Simulation summary

Crystal	Space group	Functional	Remark	Magnetic moment per formula unit [μB]
K2Sb4S7	C2/c	r2SCAN+rVV10	-	0.00
LiAlWSiN4	R3m, #160	DFT (r2SCAN)	-	0.00
Ti2BiAs	P63/mmc, #194	DFT (r2SCAN)	-	0.00
BaInPb	P63/mmc, #194	DFT (r2SCAN)	-	0.00
In2MoO5	C2/c, #15	hybrid DFT (HSE06)	-	0.00
AlBSe3	Cc, #9	r2SCAN+D4	-	0.00
Ca3GeO5	P63mc, #186	DFT (r2SCAN)	-	0.00
Ho4Ir3	R-3m, #166	r2SCAN+D4	4f moments left out	0.00
CdBr2	P-3m1, #164	r2SCAN+rVV10	-	0.00
CoRu2Ga3Ge2	P-1, #2	DFT (r2SCAN)	-	0.00
elpasolite Cs2KTbF6	-	DFT (PBE)	4f moments left out	0.00
Fe2NiB	I-4, #82	DFT (r2SCAN)	-	5.53
MnFe2PdNi2	P4/mmm	DFT (PBEsol)	another spin order may be lower	10.54
Sc4RhIr	C2/c, #15	DFT (r2SCAN)	-	0.65
GaGeMoO6	P42nm	r2SCAN+U	-	0.00
Ga2TaTe5	P21/c, #14	r2SCAN+rVV10	-	0.00
Zr35N36	P-6m2, #187	DFT (r2SCAN)	-	0.00
rock-salt CdO	-	r2SCAN+rVV10	-	0.00
Pt4CoAl5	P4/mmm, #123	DFT (r2SCAN)	another spin order may be lower	0.80
WFeRhIr	I-4m2	DFT (r2SCAN)	-	2.79
LiMgGaP2	Fdd2, #43	DFT (r2SCAN)	-	0.00
Cd2Fe3Si	R-3m, #166	WC	another spin order may be lower	6.12
MnCo2NiB2	Cm	DFT (PBE)	another spin order may be lower	3.37
La4Sb3O4	I4/mmm, #139	r2SCAN+rVV10	-	0.00